Calculated properties

crystal; space group; method; result
PtCo2FeN; P4/mmm; r2SCAN meta-GGA; "site moments (Fe) 2.81 μB; site moments (Co) 1.61 μB; site moments (Pt) 0.38 μB; site moments (N) 0.08 μB"
RhLaSr2O6; P21/c; r2SCAN meta-GGA; site moments (Rh) 0.97 μB
Ni14VSi; P4/mmm; r2SCAN meta-GGA; site moments (V) -0.60 μB
NiCo2Ta; I-4m2; r2SCAN meta-GGA; "site moments (Ta) -0.24 μB; site moments (Ni) 0.06 μB"
Ce2Cl5F2; Cmmm; r²SCAN+U; site moments (Ce) 0.52 μB
InZnPtRh; F-43m; r2SCAN meta-GGA; "site moments (Rh) 0.12 μB; site moments (Pt) 0.04 μB"
K2Ni(CO3)2·4H2O; P21/c; r²SCAN+U+rVV10; site moments (Ni) 1.73 μB
Ca4Ba5; I4/mmm; r2SCAN meta-GGA; site moments (Ca) 0.04 μB
VNiNa2F7; Imma; r²SCAN+U; "site moments (Ni) 1.74 μB; site moments (V) -1.53 μB"
CrFeCuO4; P4122; r²SCAN+U; "site moments (Cu) -0.55 μB; site moments (Fe) 3.97 μB; site moments (Cr) 2.39 μB"
RhCuTeO6; C2/c; r²SCAN+U; "site moments (Cu) 0.74 μB; site moments (Rh) 0.46 μB"
ThCrSe3; Pnma; r2SCAN meta-GGA; "site moments (Cr) 3.46 μB; site moments (Th) 0.08 μB"
RhH (rhodium monohydride); Fm-3m; r2SCAN meta-GGA; site moments (Rh) 0.63 μB
Ga2MnSc6; P-62m; r2SCAN meta-GGA; "site moments (Mn) 3.55 μB; site moments (Ga) 0.07 μB"
Rb3CmF8; I4/mmm; r2SCAN meta-GGA; site moments (Cm) 5.06 μB
ZnCu3Zr2; P63/mmc; r2SCAN meta-GGA; "site moments (Zr) 0.58 μB; site moments (Cu) 0.06 μB"
ZrUS4; C2/m; r²SCAN+rVV10; "site moments (U) 1.84 μB; site moments (Zr) 0.05 μB"
FeY; R-3m; r²SCAN+rVV10; "site moments (Y) -0.23 μB; site moments (Fe) 2.22 μB"
YbEu2CaAs2O; Immm; r2SCAN meta-GGA; "site moments (Eu) 6.80 μB; site moments (Yb) -0.15 μB; site moments (As) -0.07 μB"
BiPt9Mn2; P4/mmm; r2SCAN meta-GGA; site moments (Mn) 4.15 μB
CrLiRbTe3; P21/m; r²SCAN+rVV10; site moments (Cr) 3.08 μB
Co4MnTa; F-43m; r2SCAN meta-GGA; "site moments (Ta) -0.44 μB; site moments (Mn) 3.61 μB; site moments (Co) 1.70 μB"
NpLiNa2Br6; R3; r²SCAN+rVV10; site moments (Np) 3.75 μB
Ba2YbCmO6; Fm-3m; r2SCAN meta-GGA; "site moments (Yb) -0.98 μB; site moments (Cm) 5.10 μB; site moments (O) -0.13 μB"
UPu6O12; R-3; r²SCAN+U; site moments (U) 1.00 μB
La5Sn3C; P63/mcm; r2SCAN meta-GGA; "site moments (Sn) 0.05 μB; site moments (C) 0.07 μB"
MnZnF6; R-3; r²SCAN+U; site moments (Mn) 2.51 μB
VH2P3O10; P21/c; r²SCAN+U; site moments (V) 1.54 μB
Pu2AsCl2; P-3m1; r²SCAN+rVV10; "site moments (Pu) 5.04 μB; site moments (As) -0.12 μB"
FeLi4TeO6; C2; r²SCAN+U; site moments (Fe) 3.45 μB
Ni2Pd6Cu3; P-1; r2SCAN meta-GGA; site moments (Ni) 1.11 μB
Pt8Rh2Mg; C2/m; r2SCAN meta-GGA; site moments (Rh) 0.39 μB